First-principles data

Calculations on cubic KClO4 (space group F-43m) (gap: G0W0) with the Bethe-Salpeter equation (on r2SCAN's bands) yield a BSE binding energy of the lowest singlet exciton of 2.076 eV, a splitting between the lowest singlet and the lowest bright exciton of 1001 meV, an offset above S1 of the lowest singlet exciton that is not optically dark of 1001 meV, a total oscillator strength per unit volume of the lowest-energy bright exciton of 3.32 per nm³, an oscillator strength f of the lowest-energy bright exciton, maximized over light polarization of 3.3 per nm³ and a singlet–triplet energy gap ΔEST of 729.4 meV.